compound  space group  functional  magnetization M [μB/atom]
tetragonal Zr5GaBi2  I4/mcm  r²SCAN+rVV10  0.00
hexagonal Zr5Co3  P63/mcm  r²SCAN  0.00
rhombohedral AmOF  R-3m  r²SCAN  0.00
tetragonal GdFe2B2  I4/mmm  r²SCAN  0.84